Calculated properties

## Lu1 Mg1 N1 O1 in Pmma
BEEF-vdW results
cell volume: 112.5 Å³
number of atoms in the cell: 8
volume per atom: 14.06 Å³

## Cd2 O8 Ti3 in C2/m
r2SCAN results
cell volume (26 atoms): 312.5 Å³

## Ge1 K2 Na2 Se4 in Fddd
r2SCAN results
cell volume (72 atoms): 2206 Å³

## K4InBr5 in I4/m
r2SCAN results
cell volume: 723.7 Å³
number of formula units Z: 2
volume per atom: 36.19 Å³

## Na4SnO3 in Cc
r2SCAN results
cell volume: 526.1 Å³
number of atoms in the cell: 32

## Hf1 Pd1 Si1 in Pnma
PBEsol results
cell volume (12 atoms): 188.8 Å³

## Cl4 Li1 Mg1 Na1 in P2/m
r2SCAN+D3(BJ) results
cell volume: 146.8 Å³
number of formula units Z: 1

## SrPbBiTaO6 in Cm
SevenNet-0 (machine-learned potential) results
cell volume: 350.2 Å³
number of atoms in the cell: 20

## Al1 As1 O4 in I-4
PBEsol results
cell volume: 198.5 Å³
number of formula units Z: 2
volume per atom: 16.54 Å³

## Tm5PdGe2 in Cmcm
revTPSS results
cell volume: 738.2 Å³
number of formula units Z: 4
volume per atom: 23.07 Å³

## La1 Zr3 in Cmmm
PBEsol results
cell volume (8 atoms): 193.1 Å³

## Ni1 Rh6 V5 in Immm
HSE06 results
cell volume (24 atoms): 311.7 Å³

## Co5 Rh1 W2 in Amm2
r2SCAN results
cell volume: 192.5 Å³
number of atoms in the cell: 16

## α-Ta$_{2}$C in P-3m1
PBE0 results
cell volume: 41.19 Å³
number of formula units Z: 1
volume per atom: 13.73 Å³

## Mo1 Ta1 Ti2 in P4/mmm
r2SCAN results
cell volume: 66.70 Å³
number of atoms in the cell: 4

## Bi1 Li2 O6 Sb1 in R3
PET-MAD-S 1.6+D3(BJ) (machine-learned potential) results
cell volume (hexagonal axes, 30 atoms): 322.4 Å³